Simulation summary

AgPbBr3 in Pm, no. 6
functional: HSEsol
conventional cell volume: 180.2 Å³
number of atoms in the cell: 5

R8 silicon in R-3, no. 148
functional: DFT (PBE)
unit cell volume (hexagonal axes): 436.9 Å³
number of atoms in the cell: 24

CaPrCoO4 in I4mm, no. 107
functional: r2SCAN+U
conventional cell volume (14 atoms): 167.3 Å³

Ni8GeSi7 in Pm
functional: PET-OMat-S (machine-learned potential)
volume of the unit cell: 196.9 Å³
number of formula units Z: 1

L10 PtHg
functional: DFT (r2SCAN)
volume of the conventional unit cell: 35.18 Å³
number of formula units Z: 1

Ba2P in I4/mmm
functional: hybrid DFT (HSE06)
unit cell volume: 430.4 Å³
number of atoms in the cell: 12
volume per atom: 35.87 Å³

Mn3CrO8 in C2/m, no. 12
functional: r2SCAN+U
cell volume V: 223.0 Å³
number of atoms in the cell: 24

SnP2S in Pmn21, no. 31
functional: r2SCAN+rVV10
unit cell volume: 176.4 Å³
number of formula units Z: 2

CsPb2S2F in Imm2, no. 44
functional: DFT (r2SCAN)
unit cell volume: 334.3 Å³
number of atoms in the cell: 12
volume per atom: 27.86 Å³

IrZnIn2 in P63/mmc, no. 194
functional: DFT (PBEsol)
volume of the unit cell: 145.0 Å³
number of atoms in the cell: 8

CsGeSbI6 in P-31m, no. 162
functional: PET-OMAD-S+D3(BJ) (machine-learned potential)
unit cell volume (18 atoms): 732.0 Å³
volume per atom: 40.67 Å³

Y3IrO7 in Cmcm, no. 63
functional: DFT (r2SCAN)
unit cell volume: 560.3 Å³
number of atoms in the cell: 44